DFT results

According to r2SCAN+D3(BJ)-ATM, a neutral hafnium vacancy in hafnium tantalum vanadium carbide (HfTaVC₂) [R3m] (calculated in a cell of 35 atoms) has a density of states within about 0.4 eV of the Fermi energy of 0.462 states/eV per atom.

According to r2SCAN-L, a gallium dopant on a silicon site in scandium nickel silicide (Sc₂Ni₂Si) [Immm] (25% Ga doping) has a density of states within about 0.4 eV of the Fermi energy of 0.746 states/eV per atom.

At the hybrid DFT (HSE06) level, Ta₃Rh intermetallic [Pm-3n] shows a density of states within about 0.4 eV of the Fermi energy of 0.409 states/eV per atom.

At the AM05 level, V₅MoFe₂ intermetallic [I4/mmm] shows a density of states within about 0.4 eV of the Fermi energy of 0.840 states/eV per atom.

At the DFT (PBEsol) level, tantalum titanium boride (TaTiB₄) [Pmmm] (m/n superlattice, m = 1, n = 1) shows a density of states within about 0.4 eV of the Fermi energy of 0.237 states/eV per atom, a G_VRH of 253.2 GPa, an E_Hill of 590.1 GPa, a free-carrier plasma energy averaged over all directions of 6.987 eV, a (ρλ)_avg over directions of 8.529 10⁻¹⁶ Ω m² and an isotropic Poisson ratio (VRH) of 0.166.

At the hybrid DFT (HSE06) level, a cadmium dopant on a germanium site in yttrium germanide (Y₅Ge₃) [P6₃/mcm] (1 in every 12 substituted) shows a density of states within about 0.4 eV of the Fermi energy of 0.445 states/eV per atom.

According to DFT (PBEsol), a lead dopant on a tungsten site in D019 WCo₃ [P6₃/mmc] (1 in every 6 substituted) has a density of states within about 0.4 eV of the Fermi energy of 0.997 states/eV per atom, a degree of spin polarisation around E_F of -3.19 %, a cell spin magnetic moment of 2.097 Bohr magnetons and a maximum local spin moment of 0.171 Bohr magnetons.

According to rev-vdW-DF2, TiMo₈ intermetallic [I4/mmm] has a density of states within about 0.4 eV of the Fermi energy of 0.599 states/eV per atom.

According to hybrid DFT (HSE06), NiCuAg₂ intermetallic [C2/m] (remark: doubtful: the cell isn't fully relaxed) has a density of states within about 0.4 eV of the Fermi energy of 0.248 states/eV per atom, a degree of spin polarisation around E_F of -6.29 %, a max. Γ phonon freq. (computed cell) of 209.2 1/cm, a maximum local spin moment of 1.005 Bohr magnetons and a formation energy referenced to the R-3m phases of NiCu₃ and NiAg₃ of 66.49 meV atom⁻¹.

At the vdW-DF-C09 level, Ga₆N₃P₂As [Pmm2] shows a density of states within about 0.4 eV of the Fermi energy of 0.062 states/eV per atom.

According to r2SCAN+rVV10, neutral scandium on the yttrium site in yttrium scandium oxide (Y₂Sc₂O) [P4/mmm] (calculated in a cell of 30 atoms) has a density of states within about 0.4 eV of the Fermi energy of 1.074 states/eV per atom.

At the r2SCAN+SOC level, zirconium titanium germanide (Zr₂Ti₃Ge₄) [P2₁/c] shows a density of states within about 0.4 eV of the Fermi energy of 0.587 states/eV per atom.

According to hybrid DFT (HSE06), La substituting for Sr in Sr3Pt [P312] (1 in 18) has a density of states within about 0.4 eV of the Fermi energy of 0.566 states/eV per atom.

According to DFT (r2SCAN), a neutral silicon vacancy in yttrium rhodium silicide (Y₂Rh₃Si) [R-3m] (calculated in a cell of 24 atoms) has a density of states within about 0.4 eV of the Fermi energy of 0.479 states/eV per atom.

At the DFT (r2SCAN) level, a neutral Ge vacancy (next to 2 Ge and 2 Sn) in SnGe3 [I-42d] (32-atom cell) shows a density of states within about 0.4 eV of the Fermi energy of 0.187 states/eV per atom.

At the hybrid DFT (HSE06) level, a nickel dopant on a cobalt site (next to 6 Fe and 2 Mn) in MnFe₅Co₆ intermetallic [C2/m] (1 in every 12 substituted) shows a density of states within about 0.4 eV of the Fermi energy of 0.138 states/eV per atom, a degree of spin polarisation around E_F of 72.80 %, a cell spin magnetic moment of 58.92 Bohr magnetons and a maximum local spin moment of 3.690 Bohr magnetons.